Ra2MnUO6 in Fm-3m; r2SCAN+U shifted to the HSE06 gap; linear absorption coefficient (direct transitions, 589 nm): 0.00 per μm; ideal solar cell efficiency for a 0.5 μm thick absorber with direct absorption only: 1.2 %
ScHfCr4 in F222; r2SCAN meta-GGA; Fermi-level DOS projected onto Sc 3d orbitals (per eV per Sc atom): 1.07; Fermi-level DOS projected onto Hf 5d orbitals (per eV per Hf atom): 1.39; Fermi-level DOS projected onto Cr 3d orbitals (per eV per Cr atom): 0.65
CuSO4 in Pnma; r2SCAN0; computed min. direct gap: 5.55 eV
Cs2PtPo2 in Immm, No. 71; r2SCAN+rVV10; electron effective mass along a: 0.35 mₑ; effective mass of electrons along the crystallographic b axis: 0.40 mₑ; electron effective mass along c: 3.2 mₑ